r2SCAN meta-GGA predicts that a B(i) center in Mg2Cd3In6 (space group P-1, No. 2) (remark: sensitive to the k-mesh) has a binding energy E_b of one inserted B atom of -1.58 eV. r2SCAN meta-GGA gives a B(i) center in TiSiO4 (space group F-43m, No. 216) (remark: for that concentration alone) a binding energy E_b of one inserted B atom of -2.59 eV.